compound & space group & system & functional & remark & result \\
\hline
CuAlTe$_{2}$(110) [I$\bar{4}$2d]/RuSi(110) [P2$_{1}$3] interface & - & - & r2SCAN+rVV10 with HSE06 band edges & - & valence offset (film less substrate) -0.50 eV; conduction offset (film less substrate) 0.91 eV \\
ceria (cerium(IV) oxide) & - & mobile electrons & HSE06 + spin-orbit coupling & The electrons are so heavy that they may hop rather than move in bands, which the calculation assumes & Seebeck coefficient at 600 K (doping 1e+18 per cm³) -916 μV/K; Seebeck coefficient at 600 K (doping 1e+19 per cm³) -718 μV/K; Seebeck coefficient at 600 K (doping 1e+20 per cm³) -519 μV/K; Seebeck coefficient at 600 K (doping 1e+21 per cm³) -321 μV/K \\
scheelite-type scandium orthovanadate & I4$_{1}$/a & Hf atom occupying a vanadium lattice site, site fraction 1/10 & r2SCAN+rVV10 & - & net spin moment of the cell 1 μB; largest spin moment on one atom 0.111 μB \\
Sr3Co2O5Cl2 & Imm2 & - & r2SCAN+U & without LO-TO splitting & top optical phonon 714 cm-1 \\